Computed values

When Pd7Fe (space group Fm-3m) is calculated with MEAM (force field), the volume of the conventional unit cell is 463.8 Å³ and the number of atoms in the cell is 32.

When NbRu4Mo5 (space group P4/mmm) is calculated with GAM, the unit cell volume (10 atoms) is 153.7 Å³.

When manganese aluminium boride MAB phase is calculated with PBEsol, the unit-cell volume is 88.37 Å³, the number of atoms in the cell is 10 and the volume per atom is 8.837 Å³.

When KCsS (space group R-3m) is calculated with PBEsol, the unit cell volume (hexagonal axes) is 685.4 Å³ and the number of formula units Z is 6.

We ran r2SCAN on Ga3Y (space group P63/mmc) and found that its unit cell volume is 153.4 Å³ and its number of formula units Z is 2.

When copper indium ditelluride (space group P4/mmm) is calculated with LDA, the cell volume V is 94.55 Å³ and the number of atoms in the cell is 4.

When Sn2Mg2GeO8 (space group C2/m) is calculated with r2SCAN, the volume of the conventional unit cell is 303.6 Å³ and the number of formula units Z is 2.

We ran r2SCAN+rVV10 on InAgGeS4 (space group I-4) and found that its unit-cell volume is 319.9 Å³ and its number of formula units Z is 2.

When AgAsF4 (space group Cmmm) is calculated with PBE, the cell volume is 201.5 Å³, the number of formula units Z is 2 and the volume per atom is 16.79 Å³.

When YNbO2(SeO3)2 (space group Cmce) is calculated with r2SCAN, the cell volume V (Z = 8) is 1303 Å³ and the volume per atom is 13.57 Å³.

When FeI4 (space group Cmmm) is calculated with LDA, the unit cell volume (Z = 2) is 286.4 Å³.

We ran r2SCAN on CaPtCuGa2 (space group I-4m2) and found that its conventional cell volume (10 atoms) is 181.9 Å³.